DFT results

| Compound | Space group | System | Method | Result |
|---|---|---|---|---|
| CoPTe | Pmn21 | neutral P vacancy, 24-atom cell | r2SCAN meta-GGA | density of states N(E) averaged over approximately EF ± 0.4 eV 0.307 states/eV per atom |
| monoclinic zirconia | P2_1/c | Ga(Zr)–v(O) complex | r2SCAN meta-GGA | transition level ε(+1/+2) measured from the VBM -0.15 eV; transition level ε(−1/+1) measured from the VBM 2.98 eV; transition level ε(−2/−1) measured from the VBM 4.24 eV; transition level ε(−3/−2) measured from the VBM 4.42 eV |